formula & space group & method & unit-cell volume [Å³] & number of formula units Z \\
\hline
F6Li2MnV & P2/c, monoclinic & r²SCAN+U & 224.4 & 2 \\